Calculated properties

Q: What does SevenNet-l3i5 (machine-learned potential) give for ordered Mg0.5Zn0.5Te [No. 160]?
A: The cell volume (hexagonal axes, 12 atoms) is 384.8 Å³.

Q: What does LDA give for Cu2V3S6Te [No. 189]?
A: The unit-cell volume is 187.0 Å³ and the number of formula units Z is 1.